Simulation summary

When Hf<sub>2</sub>TiPd<sub>4</sub>P<sub>4</sub> in Pm, No. 6 is calculated with PBEsol, the conventional cell volume is 172.6 Å³ and the number of formula units Z is 1.
When cesium hexafluorobromate (CsBrF<sub>6</sub>) in R-3, No. 148 is calculated with vdW-DF-C09, the conventional cell volume (hexagonal axes, 24 atoms) is 402.7 Å³ and the volume per atom is 16.78 Å³.
We ran r2SCAN on Ba2BiAlTe3Se2 in Pnma and found that its conventional cell volume (Z = 4) is 1257 Å³ and its volume per atom is 34.92 Å³.
When LaNi<sub>2</sub>Ga<sub>2</sub> in I4/mmm, No. 139 is calculated with LDA, the conventional cell volume is 166.5 Å³, the number of formula units Z is 2 and the volume per atom is 16.65 Å³.
When cubic perovskite barium stannate is calculated with PBE, the conventional cell volume is 72.80 Å³ and the number of formula units Z is 1.
We ran WC on Cu<sub>2</sub>PbNP in P4/mmm, No. 123 and found that its conventional cell volume (5 atoms) is 78.37 Å³.
When Mg<sub>2</sub>AgAuO<sub>4</sub> in Cmmm, No. 65 is calculated with r2SCAN, the conventional cell volume is 189.0 Å³, the number of atoms in the cell is 16 and the volume per atom is 11.81 Å³.
When AuAlSSe in Pm, No. 6 is calculated with rVV10, the conventional cell volume is 192.1 Å³ and the number of formula units Z is 2.
When NiCuBe<sub>2</sub> in Fm-3m, No. 225 is calculated with r2SCAN, the conventional cell volume is 145.9 Å³ and the number of atoms in the cell is 16.
We ran r2SCAN on Fe<sub>3</sub>RuAl<sub>12</sub> in Amm2, No. 38 and found that its conventional cell volume is 502.4 Å³, its number of formula units Z is 2 and its volume per atom is 15.70 Å³.
We ran PBE on MgZrIr<sub>6</sub>Si<sub>4</sub> in P6/mmm, No. 191 and found that its conventional cell volume (12 atoms) is 191.5 Å³.
When hexagonal tungsten carbide in P-6m2, No. 187 is calculated with PBE, the conventional cell volume (Z = 1) is 21.02 Å³.